Calculated properties

[r2SCAN] ThSbTe (P4/nmm): total solar absorptance of a smooth, flat surface = 54 %, −ε′/ε″ (633 nm) = 0.00, reflectance at 633 nm = 30 %, T_vis (daylight, 10 nm thick film) = 43 %
[r2SCAN] CaPdSb (Pnma): total solar absorptance of a smooth, flat surface = 55 %, −ε′/ε″ (350 nm) = 0.00, reflectance at 350 nm = 38 %, T_vis (daylight, 10 nm thick film) = 45 %, reflectivity difference ΔR between polarisations at λ = 350 nm = 10 points, median-to-maximum ratio of the plasma frequencies along the three principal axes = 0.76
[r2SCAN] Li2Mg4Ag2Si3 (Immm): total solar absorptance of a smooth, flat surface = 49 %, −ε′/ε″ (300 nm) = 0.91, reflectance at 300 nm = 66 %, T_vis (daylight, 10 nm thick film) = 15 %, reflectivity difference ΔR between polarisations at λ = 300 nm = 5 points
[r2SCAN] MgCu2-type SrAl₂ (Fd3̄m): total solar absorptance of a smooth, flat surface = 35 %, −ε′/ε″ (532 nm) = 0.25, reflectance at 532 nm = 52 %, T_vis (daylight, 10 nm thick film) = 30 %, reflectivity difference ΔR between polarisations at λ = 532 nm = 0 points
[r2SCAN] HfTaCN (P4/mmm): total solar absorptance of a smooth, flat surface = 23 %, −ε′/ε″ (800 nm) = 2.11, reflectance at 800 nm = 85 %, T_vis (daylight, 10 nm thick film) = 57 %, reflectivity difference ΔR between polarisations at λ = 800 nm = 5 points, median-to-maximum ratio of the plasma frequencies along the three principal axes = 1
[r2SCAN] AgAlGe (Ama2): total solar absorptance of a smooth, flat surface = 19 %, −ε′/ε″ (633 nm) = 0.97, reflectance at 633 nm = 81 %, T_vis (daylight, 10 nm thick film) = 10 %, reflectivity difference ΔR between polarisations at λ = 633 nm = 6 points, average interband ε2 from 800 to 2500 nm = 90.8
[r²SCAN+rVV10] YAlC (Cmcm): total solar absorptance of a smooth, flat surface = 52 %, −ε′/ε″ (633 nm) = 0.00, reflectance at 633 nm = 42 %, T_vis (daylight, 10 nm thick film) = 30 %, reflectivity difference ΔR between polarisations at λ = 633 nm = 3 points
[r2SCAN] MgPt (Pm3̄m): total solar absorptance of a smooth, flat surface = 25 %, −ε′/ε″ (633 nm) = 0.78, reflectance at 633 nm = 68 %, T_vis (daylight, 10 nm thick film) = 26 %
[r2SCAN] Y₅PdTe₄ (Cmcm): total solar absorptance of a smooth, flat surface = 57 %, −ε′/ε″ (633 nm) = 0.00, reflectance at 633 nm = 33 %, T_vis (daylight, 10 nm thick film) = 57 %, reflectivity difference ΔR between polarisations at λ = 633 nm = 5 points, median-to-maximum ratio of the plasma frequencies along the three principal axes = 0.98
[r2SCAN] LiMgGa (P6₃/mmc): total solar absorptance of a smooth, flat surface = 21 %, −ε′/ε″ (350 nm) = 0.84, reflectance at 350 nm = 61 %, T_vis (daylight, 10 nm thick film) = 28 %, reflectivity difference ΔR between polarisations at λ = 350 nm = 14 points, median-to-maximum ratio of the plasma frequencies along the three principal axes = 0.89
[r2SCAN] In₂SbTe (P4/mmm): total solar absorptance of a smooth, flat surface = 39 %, −ε′/ε″ (633 nm) = 0.00, reflectance at 633 nm = 58 %, T_vis (daylight, 10 nm thick film) = 14 %
[r2SCAN] Ca₂Rh₅B₄ (Fmmm): total solar absorptance of a smooth, flat surface = 48 %, −ε′/ε″ (800 nm) = 0.00, reflectance at 800 nm = 55 %, T_vis (daylight, 10 nm thick film) = 28 %, reflectivity difference ΔR between polarisations at λ = 800 nm = 3 points
[r²SCAN+rVV10] Nb₄Mo₃Pd (Im3̄m): total solar absorptance of a smooth, flat surface = 32 %, −ε′/ε″ (633 nm) = 0.35, reflectance at 633 nm = 67 %, T_vis (daylight, 10 nm thick film) = 14 %, reflectivity difference ΔR between polarisations at λ = 633 nm = 0 points, average interband ε2 from 800 to 2500 nm = 57.2
[r²SCAN+rVV10] D022 NbPd₃: total solar absorptance of a smooth, flat surface = 43 %, −ε′/ε″ (633 nm) = 0.00, reflectance at 633 nm = 56 %, T_vis (daylight, 10 nm thick film) = 14 %, reflectivity difference ΔR between polarisations at λ = 633 nm = 1 points, average interband ε2 from 800 to 2500 nm = 18.2
[r²SCAN+rVV10] Mg2Pt3CuBi3 (P3m1): total solar absorptance of a smooth, flat surface = 41 %, −ε′/ε″ (800 nm) = 0.85
[r²SCAN+rVV10] CaNiOsSi2 (I-4m2): total solar absorptance of a smooth, flat surface = 47 %, −ε′/ε″ (633 nm) = 0.12, reflectance at 633 nm = 53 %